First-principles data

Mg7Zn3O10 [P-6m2] by a search for surface states (r2SCAN) (remark: may differ on a face or cut of like energy) -> theoretical extent of unoccupied surface states into the band gap 0.36 eV, theoretical intrusion of filled surface bands into the bulk gap 0.00 eV, theoretical energy range of the band gap covered by surface states 0.36 eV